β-silver bismuth selenide was studied in PET-OMat-S (machine-learned potential), where its volume of the conventional unit cell (hexagonal axes, Z = 3) equals 303.0 Å³ and its volume per atom equals 25.25 Å³.

Zn2SSe [R3m, no. 160] was studied in PET-OMAD-S (machine-learned potential), where its volume of the conventional unit cell (hexagonal axes) equals 249.0 Å³ and its number of formula units Z equals 3.

Within r²SCAN+rVV10, InBi2 [I4/mmm] is found to have a volume of the unit cell of 182.0 Å³ and a number of atoms in the cell of 6.

Eu2BeZnSi2 [P-6m2] was studied in r²SCAN, where its volume of the conventional unit cell (6 atoms) equals 125.6 Å³.

AlZr6Mg [P4/mmm, no. 123] was studied in PET-OMat-S (machine-learned potential), where its unit-cell volume equals 173.8 Å³ and its number of formula units Z equals 1.

Hf2C [P-3m1, no. 164] was studied in r²SCAN+SOC, where its unit-cell volume (Z = 1) equals 49.24 Å³.

Within HSE, CdRh2Pt [Cmmm, no. 65] is found to have a volume of the unit cell of 120.9 Å³ and a number of atoms in the cell of 8.

Within GGA-PBEsol, BiNb6Sb [Pm-3, no. 200] is found to have a volume of the unit cell of 146.7 Å³, a number of atoms in the cell of 8 and a volume per atom of 18.33 Å³.

Within PET-OMat-S+D3(BJ) (machine-learned potential), AlBAs2 [P-4m2, no. 115] is found to have a volume of the unit cell (Z = 1) of 72.13 Å³ and a volume per atom of 18.03 Å³.

Within r²SCAN, HfNbB2 [Amm2] is found to have a unit-cell volume of 96.96 Å³, a number of formula units Z of 2 and a volume per atom of 12.12 Å³.

zinc blende titanium carbide was studied in GGA-PBE, where its cell volume equals 105.8 Å³ and its number of atoms in the cell equals 8.

PbF2 [Fddd] was studied in GGA-PBE, where its volume of the conventional unit cell equals 397.9 Å³ and its number of atoms in the cell equals 24.

Within r²SCAN, U3BiN4 [P4/mmm, no. 123] is found to have a unit cell volume (Z = 1) of 136.2 Å³.

Within HSE, ilmenite-type lithium metaarsenate [R-3, no. 148] is found to have a volume of the conventional unit cell (hexagonal axes, 30 atoms) of 285.8 Å³.

α-calcium tetraborate was studied in PBE+D3, where its cell volume V equals 957.1 Å³ and its number of formula units Z equals 8.

Within PBE+D3(BJ), zinc blende ZnS is found to have a unit cell volume (Z = 4) of 155.2 Å³.

AgAlTeSe [Cc] was studied in r²SCAN, where its volume of the unit cell (16 atoms) equals 441.0 Å³.

Ta4AsP3 [C2, no. 5] was studied in GGA-PBE, where its conventional cell volume equals 260.8 Å³ and its number of formula units Z equals 2.

Within r²SCAN+rVV10, C14H11N2NdO11 [P-1, no. 2] is found to have a cell volume V (Z = 2) of 766.0 Å³.

Within r²SCAN+rVV10, ordered K2Sn0.5Si0.5S3 [P1, no. 1] is found to have a volume of the conventional unit cell (12 atoms) of 335.5 Å³.

Within r²SCAN, Sn2InLa2 [P4/mbm, no. 127] is found to have a unit cell volume of 305.4 Å³ and a number of atoms in the cell of 10.

Within SevenNet-0 (machine-learned potential), Ir3Pd3GeSi2 [P-6, no. 174] is found to have a unit cell volume of 132.4 Å³ and a number of atoms in the cell of 9.

AuIn3P4 [I-42m, no. 121] was studied in r²SCAN+SOC, where its unit cell volume equals 392.3 Å³ and its number of atoms in the cell equals 16.

Within HSE06+D3, TiPtSe4 [P2/m, no. 10] is found to have a volume of the unit cell of 122.8 Å³ and a number of formula units Z of 1.

Within GGA-PBEsol, ordered InGa0.5Al0.5Se3 [P-6m2, no. 187] is found to have a volume of the unit cell (10 atoms) of 243.0 Å³ and a volume per atom of 24.30 Å³.

Within r²SCAN, ZnMgO2 [P-4m2, no. 115] is found to have a volume of the unit cell of 47.24 Å³, a number of formula units Z of 1 and a volume per atom of 11.81 Å³.

Within r²SCAN+D3(BJ), Pd5SnTe2 [Fmmm] is found to have a unit cell volume of 630.0 Å³ and a number of formula units Z of 4.

Within GGA-PBEsol, AlIn7O12 [P1] is found to have a volume of the conventional unit cell of 236.2 Å³, a number of atoms in the cell of 20 and a volume per atom of 11.81 Å³.

Within r²SCAN, ordered Zr0.6Ti0.4O [C2/m, no. 12] is found to have a unit-cell volume (20 atoms) of 252.2 Å³.

Within DFT-LDA, ordered ScGa0.5Al0.5As2 [Amm2, no. 38] is found to have a volume of the unit cell of 394.9 Å³, a number of atoms in the cell of 16 and a volume per atom of 24.68 Å³.

Within PBEsol+D3, Al2LuSi2 [P-3m1, no. 164] is found to have a unit cell volume of 92.86 Å³ and a number of atoms in the cell of 5.

Within r²SCAN+rVV10, CaBa2H6 [Pnma, no. 62] is found to have a cell volume V of 565.6 Å³ and a number of formula units Z of 4.